r2SCAN+rVV10 gives MgTaPdAu [P4mm] a DOS near EF (about ±0.2 eV) of 0.598 states/eV per atom and an average Fermi velocity of 5.374 10⁵ m/s. DFT (r2SCAN) predicts that CrMnIrGa [F-43m] has a total magnetic moment per atom of 0.26 μB per atom. DFT (r2SCAN) gives La2InN [Cmcm] a computed band gap Eg of 0.00 eV. r2SCAN with HSE06 band edges predicts that neodymium on the strontium site in Sr3WO6 [R-3] (optimal growth conditions for forming the defect) (remark: further charges may be stable) has a charge-state +1 formation energy (EF at the VB maximum) of -3.22 eV and a charge-state 0 formation energy (EF at the VB maximum) of 0.53 eV. HSE06 + spin-orbit coupling predicts that holes in AuInO2 [R-3m] has a peak relaxation-time-normalized power factor at 300 K of 50 ×10¹⁰ W/(m K² s), a peak relaxation-time-normalized power factor at 600 K of 110 ×10¹⁰ W/(m K² s) and a peak relaxation-time-normalized power factor at 900 K of 140 ×10¹⁰ W/(m K² s). DFT (r2SCAN) predicts that CaHfN2 [R-3m] (300 K) has an intragrain lattice thermal conductivity along a for a grain size of 100 nm of 12 W/mK, an intragranular κ_lat along the b axis (grain size 100 nm) of 12 W/mK and a κL ∥ c (within one 100 nm grain) of 4.4 W/mK. DFT (r2SCAN) predicts that MgZnCo4S8 [F-43m] has a bulk modulus B of 111 GPa. DFT (r2SCAN) predicts that CoNi9Ga2 [P4/mmm] has an Im ε_inter at ħω = 0.5 eV of 54, an Im ε_inter at ħω = 0.75 eV of 90, an Im ε_inter at ħω = 1 eV of 76, an Im ε_inter at ħω = 1.25 eV of 51, an Im ε_inter at ħω = 1.5 eV of 38 and an Im ε_inter at ħω = 2 eV of 23. r2SCAN+rVV10 gives Sr3GeO [Imma] a principal component of the electric field gradient at the germanium site of -0.60 ×10²¹ V/m², a Ge quadrupolar asymmetry parameter ηQ of 0.89, a Ge NQCC (absolute value) of 2.82 MHz, a frequency of the uppermost Ge NQR line of 0.439 MHz, a principal component of the electric field gradient at the oxygen site of 0.27 ×10²¹ V/m² and an O quadrupolar asymmetry parameter ηQ of 0.32. DFT (r2SCAN) predicts that GdPdPtIn [P63mc] has a worst-axis ρ0λ of 17.1 ×10⁻¹⁶ Ω m² and a degree of spin polarization of the current of -1 %. DFT (r2SCAN) predicts that SrGe2 [Pnma] has a bulk modulus B of 36 GPa. DFT (r2SCAN) gives Na3AgS2 [Ibam] an optical dielectric constant of 3.80, an ionic contribution to the dielectric constant of 2.61, a real part of the refractive index of 1.95, a n_max − n_min of 0.025, a normal-incidence reflectivity from ε∞ of 0.104 and an electronic polarizability of 15.9 Å³ per formula unit. r2SCAN+U+rVV10 predicts that Cu2FeCl6 [P-1] has an energy above the convex hull of 87 meV per atom and a density ρ of 3.03 g/cm³. PBEsol+DMFT predicts that Fe5Si [P-3m1] has a largest paramagnetic-state d-shell local moment at long times of 2.211 Bohr magnetons and a maximum equal-time d-shell moment of 2.533 Bohr magnetons. r2SCAN+U and HSE06 predicts that VSbO4 [I41md] has a highest polar LO phonon frequency of 789 1/cm. r2SCAN + spin-orbit coupling predicts that CsInThCl6 [P-31c] has a valence-band spin splitting of 0.00 meV, a coefficient α of the SOC-induced valence-band spin splitting of 0.00 eV Å, a conduction-band spin splitting of 0.00 meV and a coefficient α of the linear-in-k spin splitting in the conduction band of 0.00 eV Å. DFT (r2SCAN) predicts that Ba3LaO4 [I4/mmm] has a real permittivity ε′ at 633 nm of 1.3 and an imaginary permittivity ε″ at 633 nm of 0.40. r2SCAN+rVV10 predicts that C16H8Cl3Cu2N4S4Se4 [P-1] has a nearest-neighbour bond length d(Cu–Cl) of 2.25 Å. DFT (r2SCAN) predicts that Ba2ZnPtO6 [Fm-3m] has an avg. Bader charge (Ba) of 1.60 e, an avg. Bader charge (Zn) of 1.45 e, an avg. Bader charge (Pt) of 1.90 e and an avg. Bader charge (O) of -1.09 e. DFT (r2SCAN) gives CsCl-type LuHg [Pm-3m] a DOS at EF with SOC of 0.51 per eV per atom. rev-vdW-DF2 gives In2TiTe3 [P21/m] an atomic volume of 29.4 Å³/atom. DD-RSH-CAM predicts that a molybdenum-on-hafnium antisite defect in α-HfMo2O8 (2b position, fractional coordinates 0, 0, 0) has a trap level Et − Ev (2+/1+) of 2.63 eV, a trap depth Ec − Et (2+/1+) of 3.61 eV, a trap level Et − Ev (1+/0) of 3.37 eV, a trap depth Ec − Et (1+/0) of 2.87 eV, a trap level Et − Ev (0/1−) of 4.45 eV and a trap depth Ec − Et (0/1−) of 1.79 eV. r2SCAN+rVV10 gives a randomly mixed alloy of Ti0.359Zr0.641S2 [P-3m1] a mean first-shell distance R for Ti–S pairs of 2.45 Å and a mean first-shell distance R for Zr–S pairs of 2.55 Å. DFT (r2SCAN) predicts that Ti8CuAg3 [P4/mmm] has a volume-normalised absorption cross-section of a small spherical particle in water over 400–700 nm of 14 μm²/μm³ and a volume-normalised absorption cross-section of a small spherical particle in water over 700–1350 nm of 3.9 μm²/μm³. DFT (r2SCAN) predicts that SrPdIn6 [P4/mmm] has a L* of 84, a CIELAB red-green coordinate a* of 1, a CIE b* of -1 and a C* value in CIELAB color space of 1. DFT (r2SCAN) predicts that SrSiTeO6 [P312] (600 K) has a median heat-carrier speed in the least thermally conductive direction of 2.2 km/s and a κ-weighted median phonon lifetime for transport along the least conductive direction of 6.0 ps. r2SCAN+rVV10 shifted to the HSE06 gap predicts that CsNa2BiBr6 [R3] has a n∞ of 1.91, an optical dielectric constant of 3.66, a n at 589 nm of 1.99, an optical anisotropy Δn in the long-wavelength limit of 0.002, a Δn(589 nm) of 0.001 and a νd of 17. r2SCAN+U predicts that perovskite NaFeF3 has a bulk modulus B of 71 GPa. DFT (r2SCAN) predicts that LaRh3Pt2 [P6/mmm] has a shear modulus of elasticity of 81.2 GPa, a Young's modulus E of 213 GPa, a lateral contraction ratio ν of 0.31, a density ρ of 13 g/cm³, a bulk modulus (K) of 188 GPa and a universal anisotropy index A^U of 0.23. r2SCAN+rVV10 gives Bi3P [R3m] an Im ε_inter at ħω = 0.5 eV of 89, an Im ε_inter at ħω = 0.75 eV of 63, an Im ε_inter at ħω = 1 eV of 56, an Im ε_inter at ħω = 1.25 eV of 57, an Im ε_inter at ħω = 1.5 eV of 54 and an Im ε_inter at ħω = 2 eV of 45. revPBE+D3 predicts that TbB4 [P4/mbm] has a G_iso of 155 GPa, an E (polycrystalline average) of 365 GPa, an isotropic Poisson ratio ν of 0.176, an elastic modulus C11 of 468 GPa, an elastic modulus C12 of 79.4 GPa and an elastic modulus C13 of 35.4 GPa. r2SCAN with HSE06 band edges gives a calcium-site vacancy in pyroxene CaZnGe2O6 (optimal growth conditions for forming the defect) (remark: further charges may be stable) a defect formation energy at mid-gap of 2.38 eV.